Calculated properties

Q: What does r²SCAN give for Cr1 Cu11 (P2/c)?
A: The maximum atomic magnetic moment μ$_{max}$ is 2.79 Bohr magnetons, the saturation magnetization is 0.00 T, the absolute DOS spin polarization at E$_{F}$ is 0.00 % and the energy change from FM to the most stable non-FM ordering is -532 meV per magnetic atom.

Task: estimate the r²SCAN result for Ni1 Sn2 Ti8 (Cm).
Answer: total spin mag. moment incl. SO coupling 0.38 μB per formula unit

Task: estimate the r2SCAN+rVV10 result for La7 P1 S5 (Cmcm).
Answer: occupied S 3p band centre relative to E$_{F}$ -4.60 eV

Q: What does r2SCAN + spin-orbit coupling give for holes in scandium sesquitelluride (P2$_{1}$/m) (remark: The undoped crystal's own electrons and holes change the coefficient by 10 μV/K or more up to 10¹⁸ per cm³ at 300 K, up to 10¹⁹ at 600 K and up to 10²⁰ at 900 K, and the second set's often at heavier doping and lower temperature too. Those values hang on the gap, and on giving electrons and holes the same relaxation time. r2SCAN usually makes a gap too narrow. HSE06 gives these bands a gap of 0.56 eV)?
A: The 900 K Seebeck coefficient when doped to 1e+18 carriers per cubic centimeter is 52 μV K⁻¹, the 900 K Seebeck coefficient when doped to 1e+19 carriers per cubic centimeter is 82 μV K⁻¹, the 900 K Seebeck coefficient when doped to 1e+20 carriers per cubic centimeter is 158 μV K⁻¹ and the 900 K Seebeck coefficient when doped to 1e+21 carriers per cubic centimeter is 51 μV K⁻¹.

In the lab, SiC (F-43m) shows a bulk modulus of 225 GPa (cubic).
Q: What does r2SCAN+rVV10 give for 3C-carborundum?
A: The bulk elastic modulus is 229 GPa.

Q: What does r²SCAN give for Fe1 Nb14 Ta1 (P4/mmm)?
A: The T$_{C}$ is 231 K, the T$_{ord}$ (mean field) is 306 K and the Θ$_{CW}$ is 306 K.

Q: What does r²SCAN give for Cu3Au-type MnPt$_{3}$ (+1.6% biaxial strain in the (110) plane) (remark: without LO-TO splitting)?
A: The highest optical phonon frequency at Γ is 207 cm^-1.

Task: estimate the GGA-PBEsol result for Cs2 H4 Pd1 (P4$_{2}$/mnm).
Answer: lowest Γ-point phonon frequency excluding acoustic modes (imaginary reported as negative) 31.39 cm^-1, relative permittivity ε$_{r}$ (electronic contribution, averaged over directions) 3.053, static refractive index n(0) averaged over directions 1.747 and birefringence Δn (n$_{e}$ − n$_{o}$) 0.021

Task: estimate the r²SCAN result for Cu as an interstitial at the interface of SiO2 on Si0.75Ge0.25(001) (0.83×10¹⁴ per cm²) (remark: a nearly equal site gives another shift; an idealized interface; this method failed its lab check).
Answer: dopant energy at the interface relative to that in bulk Si$_{0.75}$Ge$_{0.25}$ 0.08 eV

Task: estimate the r2SCAN with HSE06 band edges result for Nb vacancy in Ba2InNbO6 (Fm-3m) (remark: further charges may be stable).
Answer: E(3+/2+) - E$_{VBM}$ 1.38 eV, E$_{CBM}$ - E(3+/2+) 3.74 eV, E(2+/0) - E$_{VBM}$ 1.56 eV, E$_{CBM}$ - E(2+/0) 3.56 eV, E(0/−) - E$_{VBM}$ 1.74 eV and E$_{CBM}$ - E(0/−) 3.38 eV

Task: estimate the HSE result for the vacancy–hydrogen complex (V$_\text{Hf}$–H$_\text{i}$) in hafnium zirconate (Pc) (an ordered alloy) (remark: v_Hf–H_i(-5) may not be converged).
Answer: E(3−/5−) - E$_{VBM}$ 5.05 eV and E$_{CBM}$ - E(3−/5−) 0.54 eV

Q: What does r²SCAN give for N6 Nb1 Y3 Zr2 (C2/m)?
A: The small-sphere absorption in water over the 400–700 nm range is 42 μm²/μm³ and the small-sphere absorption in water over the 700–1350 nm range is 5.0 μm²/μm³.